PBEsol+U run on chalcopyrite ZnGeSb2, Cd_Zn center, 1 in every 8 substituted finished: computed energy gap between occupied and unoccupied states = 0.000 eV
DFT (r2SCAN) run on CaCu5Al7 (010) surface in Imm2, #44, half a plane of Al termination above CaCuAl3 finished: work function φ = 4.0 eV
DFT (r2SCAN) run on La3Mg2Pd3In in Amm2, #38 finished: interband contribution to ε2 at 3 eV = 9.6, interband contribution to ε2 at 5 eV = 6.1
DFT (r2SCAN) run on TiIr2Ga2 in Pmmn, #59 finished: Drude plasma frequency = 3.51 eV, root-mean-square Fermi velocity = 4.24 ×10⁵ m/s, λ × ρ0 = 17.8 ×10⁻¹⁶ Ω m², lowest plasma frequency ωp = 2.68 eV, maximum plasma energy ħω_p = 3.90 eV, best-axis ρλ = 14.9 ×10⁻¹⁶ Ω m²